KLiSe [P4/nmm, No. 129] | r2SCAN | strongest infrared line: 271 cm-1 | strongest infrared line's intensity: 354 km/mol | total infrared intensity: 589 km/mol | highest polar longitudinal frequency: 388 cm-1
ZnMnAl4Se8 [P-4] | r²SCAN+rVV10 and HSE06 | strongest infrared line: 370 cm-1 | strongest infrared line's intensity: 1121 km/mol | total infrared intensity: 4148 km/mol | highest polar longitudinal frequency: 402 cm-1
tribarium tungstate [P-1, No. 2] | r2SCAN | strongest infrared line: 295 cm-1 | strongest infrared line's intensity: 1499 km/mol | total infrared intensity: 10718 km/mol | highest polar longitudinal frequency: 797 cm-1
BaMnSnF6 [P3, No. 143] | r²SCAN+U and HSE06 | strongest infrared line: 81 cm-1 | strongest infrared line's intensity: 729 km/mol | total infrared intensity: 2493 km/mol | highest polar longitudinal frequency: 443 cm-1
CdZn2Te3 [Cc, No. 9] | r²SCAN+rVV10 and r²SCAN | strongest infrared line: 174 cm-1 | strongest infrared line's intensity: 169 km/mol | total infrared intensity: 797 km/mol | highest polar longitudinal frequency: 200 cm-1
MgGaAlSe4 [I-4, No. 82] | r²SCAN+rVV10 and r²SCAN | strongest infrared line: 369 cm-1 | strongest infrared line's intensity: 552 km/mol | total infrared intensity: 1975 km/mol | highest polar longitudinal frequency: 394 cm-1
layered lithium chromite [R-3m, No. 166] | r²SCAN+U and HSE06 | strongest infrared line: 467 cm-1 | strongest infrared line's intensity: 1758 km/mol | total infrared intensity: 2753 km/mol | highest polar longitudinal frequency: 726 cm-1
CaY2Te2Se2 [P2/m, No. 10] | r²SCAN+rVV10 and r²SCAN | strongest infrared line: 148 cm-1 | strongest infrared line's intensity: 513 km/mol | total infrared intensity: 2236 km/mol | highest polar longitudinal frequency: 259 cm-1